Simulation summary

Compound, Symmetry, Method, Remark, Net magnetic moment [μB/formula unit]
chalcopyrite beryllium silicon nitride, I-42d, r2SCAN, -, 0.00
TlRh6NdB2, Fm-3m, PBEsol, 4f moments left out, 0.00
Hf2PbO6, Pbcn, r2SCAN, -, 0.00
Na2MgSc2Te5, P3m1, r²SCAN+rVV10, -, 0.00
MnCl3, R-3c, r²SCAN+rVV10, -, 4.0
VTiO3, R-3, PBE, not the ground state, 1.31
Co3Cu3Al2, R-3m, r2SCAN, another spin order may be lower, 3.88
Cr2PbO4, Ama2, PBE+U, another spin order may be lower, 6.00
D024 Pd3Hf, -, r2SCAN, -, 0.00
TaScC, F-43m, r2SCAN, -, 0.00
CsLa2Ti2NbO10, P4/mmm, PBE, -, 0.00
Ta2Ti2GaScO12, Cmm2, r2SCAN, -, 0.00
LaMnTeO6, Cc, PBE+U, another spin order may be lower, 4.00
CuPtSe2, P21/m, r²SCAN+rVV10, -, 0.00
LiErHg2, Fm-3m, r2SCAN, 4f moments left out, 0.00
LuAu2In, Fm-3m, r2SCAN, -, 0.00
AgNaTe, Pnma, r²SCAN+rVV10, -, 0.00
AlCo4Y, Cmmm, r2SCAN, -, 0.00
Ga4PbGe3Sb4O24, Pmm2, r2SCAN, -, 0.00
RhRuSb2, P2_1/m, r2SCAN, -, 0.00
CrSrLiN3, P2_1, r2SCAN, -, 0.00
TlI2, P-3m1, r²SCAN+rVV10, -, 0.00
VW3S4Se4, P-6m2, LDA, -, 0.03
RuRb2Br6, Fm-3m, r²SCAN+rVV10, -, 0.00